monoclinic BaSrCaWO6 (#8); r²SCAN (remark: has imaginary modes; without LO-TO splitting); top zone-centre optical mode: 824 cm⁻¹
Y3IrAu2In3 (P-62m); r²SCAN; K0: 100 GPa
α-quartz SiO2 (P3221), C on O's site next to P on Si's site; PBE0 (remark: the host may rearrange around C_O–P_Si(+3); C_O–P_Si(+3) may not be converged); E(3+/+) - E_VBM: 1.35 eV
trigonal Ti3O (11-23) (#149); r²SCAN; work function Φ: 3.78 eV
tetragonal La2MgCoSb (#123); r²SCAN+rVV10; λ_dip (reflectance): 660 nm; R_min at the reflectivity dip: 39 %
orthorhombic Na2ZnSi2O6 (#43); r²SCAN; stiffness matrix element C11: 109 GPa; stiffness matrix element C12: 42.4 GPa; stiffness matrix element C13: 49.2 GPa; stiffness matrix element C22: 111 GPa; stiffness matrix element C23: 46.6 GPa; stiffness matrix element C33: 73.1 GPa
tetragonal ZrO2(001) covered by trigonal Ag2F(10-10); r²SCAN+rVV10; minimum interfacial distance: 2.16 Å; potential step due to the interface dipole: -0.92 eV
orthorhombic FeAs2(101) covered by tetragonal PrOI(001); r²SCAN+rVV10; work of separation per unit area: 0.306 J/m²; minimum interfacial distance: 2.74 Å; potential step due to the interface dipole: -0.641 eV